First-principles data

monoclinic Mo2SnO8 [C2, #5] by vdW-DF3-opt2 → volume of the conventional unit cell 284.2 Å³, number of atoms in the cell 22
cubic AuTi3N [Pm-3m, #221] by HISS (remark: doubtful) → volume of the conventional unit cell 68.93 Å³, number of atoms in the cell 5, volume per atom 13.79 Å³
monoclinic GaInNa2Ge4 [Cc, #9] by DFT-r2SCAN → unit cell volume 714.2 Å³, number of atoms in the cell 32
tetragonal AlNiAgTi [P4mm, #99] by DFT-PBE → unit cell volume (Z = 1) 59.62 Å³, volume per atom 14.91 Å³